DFT results

Task: estimate the LDA result for Ag2Cl3Cs [Immm].
Answer: cell volume V (Z = 2) 305.6 Å³ and volume per atom 25.47 Å³

Task: estimate the r²SCAN+rVV10 result for PaO(CO3)(OH) [P21].
Answer: cell volume V (Z = 2) 163.5 Å³

Q: What does r2SCAN give for GaNi2PtSc4 [R-3m]?
A: The cell volume V (hexagonal axes, 24 atoms) is 407.1 Å³.

Q: What does r2SCAN give for Al4BaRhSi2 [P4/mmm]?
A: The cell volume V is 152.5 Å³ and the number of atoms in the cell is 8.

Task: estimate the HSE06 result for Cs2S4Zn3 [Ccce].
Answer: cell volume V 946.1 Å³ and number of formula units Z 4

Q: What does r²SCAN+rVV10 give for Tl2C6S [R-3m]?
A: The cell volume V (hexagonal axes, 27 atoms) is 479.0 Å³.

Task: estimate the PBEsol result for AuCuSn8 [C222].
Answer: cell volume V 481.8 Å³ and number of atoms in the cell 20

Q: What does r²SCAN+D3(BJ) give for SnTe4Ti [P2/m]?
A: The cell volume V (6 atoms) is 181.4 Å³.

Q: What does PBE give for rock-salt RbF [Fm-3m]?
A: The cell volume V is 189.4 Å³ and the number of formula units Z is 4.

Task: estimate the PBE result for wulfenite (MoO4Pb) [I41/a].
Answer: cell volume V 373.7 Å³ and number of atoms in the cell 24

Task: estimate the HSE06 result for Cs2PtSSe [Imm2].
Answer: cell volume V (Z = 2) 309.5 Å³

Task: estimate the SevenNet-l3i5 (machine-learned potential) result for LuCuCoAs2 [F222].
Answer: cell volume V 325.3 Å³ and number of atoms in the cell 20

Q: What does PBEsol give for ordered Mo0.5W1.5Ta [Cmm2]?
A: The cell volume V (12 atoms) is 194.4 Å³ and the volume per atom is 16.20 Å³.

Q: What does SCAN give for Ba2O6TlV [Fm-3m]?
A: The cell volume V (Z = 4) is 558.6 Å³.

Q: What does r2SCAN give for Bi2ZnZr6 [P-62m]?
A: The cell volume V is 204.8 Å³ and the number of formula units Z is 1.

Task: estimate the PBEsol result for Ag5NiSn2 [Pmm2].
Answer: cell volume V (Z = 1) 137.3 Å³

Task: estimate the r²SCAN+rVV10 result for Cd14GeTe16 [I-42m].
Answer: cell volume V (62 atoms) 2140 Å³

Task: estimate the PBEsol result for MgFe3O5 [Cmcm] (remark: not the ground state; doubtful).
Answer: cell volume V (Z = 4) 333.3 Å³ and volume per atom 9.258 Å³

Task: estimate the r²SCAN+D3(BJ)-ATM+SOC result for Cd3Be2Se4Te [Imm2].
Answer: cell volume V (20 atoms) 482.5 Å³ and volume per atom 24.12 Å³

Q: What does PBEsol give for In2Ir3Sc2 [Cm]?
A: The cell volume V is 254.0 Å³ and the number of atoms in the cell is 14.

Task: estimate the PBEsol result for IrCo3 [Pm-3m] (remark: doubtful).
Answer: cell volume V 45.61 Å³ and number of atoms in the cell 4

Task: estimate the r2SCAN result for CuO3Zn2 [P2/m].
Answer: cell volume V 135.1 Å³ and number of atoms in the cell 12

Q: What does r2SCAN give for ordered Sc0.25Ga0.75N [Pmn21]?
A: The cell volume V is 193.3 Å³ and the number of atoms in the cell is 16.

Task: estimate the MACE-MPA-0 (machine-learned potential) result for La4Cu3Ge [Pmm2].
Answer: cell volume V (Z = 1) 203.4 Å³ and volume per atom 25.42 Å³

Q: What does MS0 give for Cu3SbTe4 [C2/m]?
A: The cell volume V is 366.5 Å³ and the number of atoms in the cell is 16.

Q: What does r²SCAN+U give for NbO6PaV [P-31c]?
A: The cell volume V (18 atoms) is 220.7 Å³.

Q: What does r²SCAN+rVV10 give for FeSc2Ta [Imm2]?
A: The cell volume V is 143.3 Å³ and the number of atoms in the cell is 8.

Q: What does SG4 give for CoInLa5 [P4/mmm]?
A: The cell volume V is 197.0 Å³ and the number of atoms in the cell is 7.

Task: estimate the PBEsol result for Ag2RuW [Ama2].
Answer: cell volume V 251.2 Å³ and number of formula units Z 4

Task: estimate the rVV10 result for C12H4Cl4Se2S4 [P-1].
Answer: cell volume V (26 atoms) 411.4 Å³

Task: estimate the PET-MAD-S 1.6 (machine-learned potential) result for Ba2SrPbTe2S2 [P2/m].
Answer: cell volume V 280.7 Å³, number of formula units Z 1 and volume per atom 35.09 Å³

Q: What does r2SCAN give for CaCu4Mg2Sr [P4/mmm]?
A: The cell volume V is 315.7 Å³ and the number of formula units Z is 2.